MgZn₂Cd₂O₅ (Cm) / PBEsol / unit cell volume: 268.1 Å³ / number of formula units Z: 2 / volume per atom: 13.41 Å³
NaInBr₄ (P3m1) / LDA+SOC / cell volume (6 atoms): 154.6 Å³
ordered Cd₀.₈₇₅Zn₀.₁₂₅S (P3m1) / LDA / unit cell volume (16 atoms): 378.9 Å³ / volume per atom: 23.68 Å³
Ca2PdIrIn (Pnma) / PET-OMat-S (machine-learned potential) / volume of the unit cell: 457.4 Å³ / number of formula units Z: 4
MgNb₂Ti (P4/mmm) / HSE06 / cell volume V: 73.42 Å³ / number of formula units Z: 1
In₂Bi₂Te₅ (P3̄m1) / HSE06+D3(BJ) / unit cell volume: 273.0 Å³ / number of formula units Z: 1 / volume per atom: 30.33 Å³
KGa₅Sn₈O₁₆ (I4̄) / r2SCAN / unit cell volume (Z = 2): 1295 Å³
ScFe₄B₂ (Cmmm) / r2SCAN / cell volume V (Z = 2): 151.2 Å³
CaMg₂N₂ (P3̄m1) / r2SCAN+rVV10 / unit-cell volume (Z = 1): 64.90 Å³ / volume per atom: 12.98 Å³
PtGeO₄ (I4₁md) / r2SCAN / unit cell volume (Z = 4): 243.4 Å³
TaNbO₅ (Pmc2₁) / revPBE / cell volume V (Z = 2): 179.9 Å³
Cs₂RuF₂Br₄ (I4/mmm) / SevenNet-0 (machine-learned potential) (remark: doubtful: it relaxed to a cell whose proportions differ from the given one's by over 8%) / unit cell volume (18 atoms): 595.9 Å³ / volume per atom: 33.10 Å³
Pu₂O₃ (P3̄m1) / r2SCAN+U / volume of the conventional unit cell: 75.65 Å³ / number of formula units Z: 1 / volume per atom: 15.13 Å³
PdO (Fm3̄m) / r2SCAN / conventional cell volume (Z = 4): 91.68 Å³
Ni₁₅SnGe₄ (P4/mmm) / r2SCAN / unit cell volume: 226.6 Å³ / number of formula units Z: 1 / volume per atom: 11.33 Å³
L10 PdPt (P4/mmm) / EAM (force field) / cell volume (Z = 1): 29.49 Å³ / volume per atom: 14.75 Å³
Sc3MgCo2 (P4/mmm) / r2SCAN / volume of the conventional unit cell: 110.2 Å³ / number of atoms in the cell: 6
Ti3N (P6322) / BEEF-vdW / cell volume V: 111.3 Å³ / number of formula units Z: 2
In₆AlSb₇ (Cm) / PBE / unit cell volume: 994.2 Å³ / number of atoms in the cell: 28
Zr₂GaC (R3m) / BLYP / cell volume (hexagonal axes, 12 atoms): 214.1 Å³
BaPtGe (P6̄m2) / PBEsol / unit cell volume: 76.95 Å³ / number of atoms in the cell: 3
PbCdSSe (P4/mmm) / r2SCAN / unit cell volume: 99.68 Å³ / number of formula units Z: 1
SbAsTe₂I₂ (C2/m) / r2SCAN+rVV10 / unit cell volume (Z = 4): 810.7 Å³
TiMoCu₄Ag₂ (P4̄m2) / SevenNet-0 (machine-learned potential) / unit-cell volume: 116.1 Å³ / number of formula units Z: 1 / volume per atom: 14.52 Å³
M-type LuTaO4 (C2/c) / SevenNet-l3i5 (machine-learned potential) / unit-cell volume: 288.1 Å³ / number of atoms in the cell: 24 / volume per atom: 12.00 Å³
Ti3SbS8 (R-3m) / r2SCAN+rVV10 / volume of the conventional unit cell (hexagonal axes): 757.4 Å³ / number of formula units Z: 3
SnSi3CGe3 (Cm) / PET-OMAD-S+D3(BJ) (machine-learned potential) / unit cell volume: 300.3 Å³ / number of atoms in the cell: 16 / volume per atom: 18.77 Å³
Nb₆CoZn₆ (R3̄m) / PBE / unit cell volume (hexagonal axes): 608.0 Å³ / number of atoms in the cell: 39 / volume per atom: 15.59 Å³
CrPd4Au (Pmmm) / HISS / unit cell volume (Z = 1): 93.82 Å³
PdNi (C2/m) / MACE-MPA-0 (machine-learned potential) / volume of the conventional unit cell: 212.6 Å³ / number of formula units Z: 8
WSeTe (P6̄m2) / PET-OMat-S+D3(BJ) (machine-learned potential) / conventional cell volume (Z = 4): 265.0 Å³ / volume per atom: 22.09 Å³
Hg₂VO₃ (P1̄) / r2SCAN / unit cell volume (12 atoms): 199.8 Å³ / volume per atom: 16.65 Å³